{"compound": "AgGa5Te8", "space_group": "C2", "method": "hybrid DFT (HSE06)", "calculated min. direct gap [eV]": 0.73, "calculated band gap including spin-orbit coupling [eV]": 0.52, "calculated Eg^dir (with SOC) [eV]": 0.52}
{"compound": "Sr3MgO", "space_group": "Pm-3m", "method": "DFT (PBEsol)", "remark": "without LO-TO splitting", "top zone-centre optical mode [cm-1]": 196}
{"compound": "monoclinic Ti2Nb8Rh", "space_group": "C2/m, No. 12", "method": "DFT (r2SCAN)", "occupation n_3d per Ti atom": 2.8, "occupied Ti 3d band centre relative to EF [eV]": -1.24, "occupation n_4d per Nb atom": 4.3, "occupied Nb 4d band centre relative to EF [eV]": -1.77, "occupation n_4d per Rh atom": 8.1, "occupied Rh 4d band centre relative to EF [eV]": -3.28}
{"compound": "rhombohedral AuAlS2", "space_group": "R-3m, No. 166", "method": "DFT (r2SCAN)", "distance to the convex hull [meV atom⁻¹]": 0.0, "cohesive energy per atom [eV/atom]": 4.09, "theoretical density [g/cm3]": 6.17, "ΔEf with SOC [eV/atom]": -0.847}
{"compound": "monoclinic Ru2O5", "space_group": "C2/m, No. 12", "method": "DFT-LDA", "density of electronic states g(E) within roughly 0.2 eV on either side of the Fermi level [states/eV per atom]": 0.388}
{"compound": "cubic In3PaF8", "space_group": "Pm-3m, No. 221", "method": "DFT (r2SCAN)", "occupation n_5s per In atom": 1.8, "band center ε_5s − E_VBM of occupied In states [eV]": -1.03, "occupation n_5p per In atom": 0.4, "band center ε_5p − E_VBM of occupied In states [eV]": -4.14, "occupation n_6d per Pa atom": 1.3, "band center ε_6d − E_VBM of occupied Pa states [eV]": -5.35}
{"compound": "tetragonal LaAg2PuO2Se2", "space_group": "P4mm, No. 99", "method": "r2SCAN shifted to the HSE06 gap", "refractive index perpendicular to the c axis at 589 nm": 2.82, "c-axis refractive index at 589 nm": 2.83}
{"compound": "tetragonal ZrO2(100) on a cubic InAs(110) substrate", "method": "r2SCAN+rVV10", "W_sep [J m⁻²]": 0.845, "shortest distance across the interface [Å]": 2.04, "interfacial dipole [eV]": -1.52}
{"compound": "orthorhombic Ca2MnN3", "space_group": "Cmce, No. 64", "method": "hybrid DFT (HSE06)", "calculated min. direct gap [eV]": 1.78}
{"compound": "tetragonal CuGaSnSe4", "space_group": "I-4, No. 82", "method": "hybrid DFT (HSE06)", "calculated bandgap [eV]": 1.58, "observed": "CuGaSnSe4 (tetragonal): band gap 1.42 eV"}
{"compound": "cubic CsNa3Pa4O12", "space_group": "Im-3, No. 204", "method": "DFT (r2SCAN)", "VB1–VB2 splitting [eV]": 0.00}
{"compound": "hexagonal NbSe2(0001) on a monoclinic ZrTe3(001) substrate", "method": "r2SCAN+rVV10", "W_sep [J m⁻²]": 0.38, "shortest distance across the interface [Å]": 3.70, "contact potential difference Φ(NbSe2) − Φ(ZrTe3) [eV]": 0.83}
{"compound": "orthorhombic YSc7", "space_group": "Immm, No. 71", "method": "DFT (r2SCAN)", "relative change in magnetic moment per unit volumetric strain, (dM/M)/(dV/V)": 0.56, "bulk modulus (K) [GPa]": 51.8}
{"compound": "monoclinic Pd4AuIn", "space_group": "C2/m, No. 12", "system": "at a pressure of 12 GPa", "method": "DFT (r2SCAN)", "longest In–X distance (X = first-shell neighbor) [Å]": 2.815, "volume change [%]": -6.035}
{"compound": "orthorhombic Na3Al2(PO4)2F3", "space_group": "Cmc21, No. 36", "method": "hybrid DFT (HSE06)", "calculated bandgap [eV]": 6.75}
{"compound": "orthorhombic Sr2BiGaTe5", "space_group": "Cmc21, No. 36", "method": "r2SCAN+rVV10", "bulk modulus B [GPa]": 36}